Calculated properties

Crystal & Symmetry & Theory & Remark & Result \\
\hline
Cu2Ge5Se12 & I-4 & DFT-r2SCAN & - & cell volume 986.5 Å³; number of atoms in the cell 38 \\
CaCu2Ga3 & P6/mmm & GAM & - & volume of the conventional unit cell (Z = 1) 105.2 Å³ \\
Ni8Al2Si & Cmmm & DFT-r2SCAN & - & cell volume (Z = 4) 476.5 Å³ \\
BaMnAu2 & P4/mmm & SevenNet-0 (machine-learned potential) & - & unit cell volume 98.09 Å³; number of atoms in the cell 4 \\
Y2NiRh & Amm2 & DFT-r2SCAN & - & unit-cell volume 165.2 Å³; number of atoms in the cell 8 \\
MgCd3S4 & P-43m & DFT-r2SCAN & - & cell volume 197.4 Å³; number of formula units Z 1; volume per atom 24.67 Å³ \\
Pb(AsF6)F3 & C2/c & optB86b-vdW & - & unit-cell volume (Z = 8) 1243 Å³ \\
Co3Pt2Cu3Al8 & Pmm2 & DFT-PBEsol & - & volume of the conventional unit cell (16 atoms) 202.3 Å³ \\
rock-salt MgTe & - & DFT-PBEsol & - & unit-cell volume (Z = 4) 206.1 Å³; volume per atom 25.76 Å³ \\
WPt & Amm2 & DFT-HSE06 & - & unit cell volume (Z = 6) 182.5 Å³; volume per atom 15.21 Å³ \\
Sc27Os9C34 & Cm & r2SCAN+rVV10 & - & unit cell volume (140 atoms) 1648 Å³ \\
LaRuPtSi2 & P4/nmm & DFT-r2SCAN & - & cell volume V 179.0 Å³; number of formula units Z 2; volume per atom 17.90 Å³ \\
Cu3Se2Cl2 & I2_13 & DFT-r2SCAN & - & cell volume (Z = 4) 618.5 Å³; volume per atom 22.09 Å³ \\
Ti10Zn8GaGe & I4/mmm & DFT-HSE06 & - & cell volume (Z = 2) 616.7 Å³ \\
Ba3CaAl8 & Pmma & DFT-r2SCAN & - & volume of the unit cell 627.4 Å³; number of atoms in the cell 24; volume per atom 26.14 Å³ \\
WMo3Se8 & Pmm2 & GFN1-xTB (tight binding) & doubtful: it relaxed to a cell whose proportions differ from the given one's by over 8% & volume of the conventional unit cell 236.9 Å³; number of formula units Z 1 \\
Mg2ZnO3 & Immm & rigid-ion Morse (force field) & - & unit cell volume 112.4 Å³; number of formula units Z 2 \\
La2Co2AlAs & P4mm & DFT-PBE & - & cell volume V 126.4 Å³; number of atoms in the cell 6 \\
LiEuPSe4 & Ama2 & r2SCAN+D3 & - & unit cell volume (28 atoms) 701.1 Å³; volume per atom 25.04 Å³ \\
La3NOS2 & C2/m & DFT-r2SCAN & - & unit cell volume 647.8 Å³; number of formula units Z 4 \\
UTcC2 & Pnma & DFT-r2SCAN & - & volume of the unit cell (Z = 4) 194.2 Å³ \\
HgMnSe2 & R3m & DFT-PBEsol & not the ground state & volume of the unit cell (hexagonal axes, 24 atoms) 639.0 Å³; volume per atom 26.63 Å³ \\
livingstonite HgSb4S8 & - & BEEF-vdW & - & unit-cell volume 2866 Å³; number of formula units Z 8 \\
HfSbS4 & C2/m & r2SCAN+rVV10 & - & volume of the unit cell 278.6 Å³; number of formula units Z 2 \\
Se & Pmma & PBE+D3(BJ) & - & conventional cell volume (4 atoms) 88.30 Å³; volume per atom 22.07 Å³ \\
Er2Ir2Al & Immm & DFT-r2SCAN & - & cell volume V 195.8 Å³; number of formula units Z 2 \\
SrCaAu2As2 & Imm2 & DFT-r2SCAN & - & cell volume V 289.1 Å³; number of formula units Z 2 \\
NiV3S6 & P-1 & DFT-r2SCAN & - & volume of the conventional unit cell (Z = 1) 166.8 Å³ \\
Pd2Pt2SiGe & Imma & DFT-PBEsol & - & unit cell volume 364.4 Å³; number of atoms in the cell 24; volume per atom 15.18 Å³ \\
TaVGe & P-62m & PET-OMat-S (machine-learned potential) & - & volume of the unit cell (Z = 3) 138.9 Å³; volume per atom 15.44 Å³ \\
CuPt-ordered GaAlAs2 & R3m & DFT-PBE & - & volume of the conventional unit cell (hexagonal axes) 284.0 Å³; number of formula units Z 3; volume per atom 23.67 Å³ \\
LaCrMnGe2 & P42/mmc & DFT-PBE & - & unit cell volume (10 atoms) 190.9 Å³ \\